DFT results

Formula	Symmetry	System	Method	Result
hexagonal Cr$_{2}$AlC (0001) on top of tetragonal Zr$_{3}$Ge (100)	-	-	r2SCAN+rVV10	work of separation 3.94 J/m²; smallest cross-interface atomic separation 2.30 Å; contact potential difference Φ(Cr$_{2}$AlC) − Φ(Zr$_{3}$Ge) 1.18 eV
hexagonal ScFe$_{6}$P$_{4}$	P-6m2	-	r2SCAN meta-GGA	first-neighbor distance r(Fe–P) 2.19 Å; first-neighbor distance r(Sc–P) 2.70 Å
tetragonal HfGeAs	P4/nmm	-	r2SCAN meta-GGA	formation energy from the elements -0.71 eV per atom
tetragonal AgCuZnSiTe$_{4}$	I-4	bands: hse06, direction: fastest, kelvin: 300, field: 20, length: 50	ensemble Monte Carlo (on r2SCAN's valleys corrected by HSE06)	electron v$_{d}$,max 0.55 10⁷ cm/s; applied field needed to bring electrons to 90% of their highest drift velocity 19 kV/cm; relative decrease in electron velocity between the peak-velocity field and twice that field 19 %
hexagonal Ca$_{3}$(BO$_{3}$)As	P6$_{3}$/mmc	-	r2SCAN meta-GGA	V/N 16.9 Å^3/atom
rhombohedral Ga$_{2}$(SeO$_{4}$)$_{3}$ (gallium(III) selenate)	R-3	-	r2SCAN meta-GGA	heat capacity per unit mass at 300 K 0.536 J/g·K
hexagonal Rb$_{3}$AuO (rubidium auride oxide)	P6$_{3}$/mmc	-	r2SCAN+rVV10 shifted to the HSE06 gap	refractive index perpendicular to the c axis at 589 nm 2.45; index of refraction for c-polarized light (589 nm) 2.74
ZnFeVO4	C2/m	-	r2SCAN+U	depth of the other spin channel's band edge below the valence band maximum 1.24 eV; onset of opposite-spin states above the bottom of the conduction band 1.42 eV